Computed values

compound, symmetry, method, rigidity modulus [GPa], Young's modulus E [GPa], ν, mass per unit volume [g/cm^3], bulk modulus of elasticity [GPa], universal anisotropy factor A_U
YPd2Ga3, P6/mmm, r2SCAN, 61.3, 158, 0.29, 8.19, 123, 0.06
Ba₂PtAg, "P2₁/m, no. 11", r2SCAN, 15.1, 39.4, 0.31, 7.39, 33.7, 0.23